formula & symmetry & functional & remark & result \\
\hline
Sr$_{2}$MnNi$_{3}$As$_{4}$ & P$\bar{4}$m2 & r²SCAN & - & energy above hull 38 meV/atom; cohesive energy 3.97 eV/atom; states at Fermi level 0.34 per eV per atom; unenhanced Sommerfeld coefficient 8.1 mJ/(mol K²); density 6.54 g/cm³ \\
Zr$_{2}$NbC$_{2}$N & I4/mmm & PBEsol+DMFT & - & electronic heat capacity coefficient γ 4.686 mJ/(mol K²) \\
BaLaMg$_{2}$ & Pmm2 & r²SCAN & - & energy above hull 81 meV/atom; cohesive energy 2.38 eV/atom; states at Fermi level 0.79 per eV per atom; unenhanced Sommerfeld coefficient 7.48 mJ/(mol K²); density 3.83 g/cm³ \\
ScHf$_{4}$NbSi$_{4}$ & P4/m & r²SCAN+DMFT at 600 K with a fixed double counting & - & magnetic ions' share of the states at the poorer edge of the gap by DMFT, taken as 0 if there is no gap or a wide band sets it 0.00 %; electronic heat capacity coefficient by DMFT 19.14 mJ/(mol K²) \\
CoMgIn3 & Pm-3m & PBEsol+DMFT & - & electronic heat capacity coefficient γ 7.540 mJ/(mol K²) \\
amorphous Ga–Ge–As–Se (12 at.% Ga, 11 at.% Ge, 28 at.% As and 49 at.% Se) & - & r²SCAN+rVV10 & a learned potential made the glass & vibrational entropy at 300 K 4.69 k_B per atom; zero-point energy 27.9 meV/atom \\
Zr$_{2}$InN MAX phase & - & r²SCAN & - & vibrational entropy (50 K) 9.6 J/(mol K); vibrational entropy (100 K) 34.4 J/(mol K); vibrational entropy (200 K) 78.8 J/(mol K); vibrational entropy (298 K) 111.6 J/(mol K); vibrational entropy (600 K) 176.4 J/(mol K); vibrational entropy (1000 K) 226.4 J/(mol K) \\
VSn & P6/mmm & PBEsol+DMFT & - & electronic heat capacity coefficient γ 7.414 mJ/(mol K²) \\
CuIn$_{2}$ & Fm$\bar{3}$m & GGA-PBEsol & - & heat capacity at constant pressure at 300 K 76.05 J/(mol K); entropy at 298.15 K 126.21 J/(mol K) \\
BaMg$_{2}$O$_{3}$ & Immm & PET-OMAD-S (machine-learned potential) & - & lowest optical phonon at the zone centre (negative if imaginary) 102.1 cm⁻¹; mean linear thermal expansion coefficient at 300 K 12.26 10⁻⁶/K; mean Grüneisen parameter at 300 K 1.614; heat capacity at constant pressure at 300 K 123.48 J/(mol K); entropy at 298.15 K 126.42 J/(mol K) \\
MgSnAsP & I2$_{1}$2$_{1}$2$_{1}$ & a learned potential, harmonic, at constant volume, on a structure that the potential relaxed and DFT didn't & - & harmonic heat capacity at 298 K by a learned potential 90.4 J/(mol K) \\
TaNbC2 & I41/amd & PBEsol+DMFT & - & electronic heat capacity coefficient γ 3.292 mJ/(mol K²) \\
ZrVW$_{4}$ & F$\bar{4}$3m & PBEsol+DMFT & - & electronic heat capacity coefficient γ 9.582 mJ/(mol K²) \\
Sr4CaYCu4Co2O14 & C2/m & r²SCAN+U & - & energy above hull 21 meV/atom; states at Fermi level 0.23 per eV per atom; unenhanced Sommerfeld coefficient 14.3 mJ/(mol K²); density 5.32 g/cm³ \\
HfCoPdGa & F-43m & r²SCAN & - & energy above hull 52 meV/atom; cohesive energy 5.07 eV/atom; states at Fermi level 0.33 per eV per atom; unenhanced Sommerfeld coefficient 3.08 mJ/(mol K²); density 11.32 g/cm³; formation energy with spin-orbit coupling -0.565 eV/atom \\
Y$_{8}$SiTe$_{3}$Se$_{3}$ & R$\bar{3}$m & r²SCAN+rVV10 & - & energy above hull 63 meV/atom; cohesive energy 5.25 eV/atom; states at Fermi level 0.46 per eV per atom; unenhanced Sommerfeld coefficient 16.2 mJ/(mol K²); density 5.46 g/cm³; formation energy with spin-orbit coupling -1.572 eV/atom \\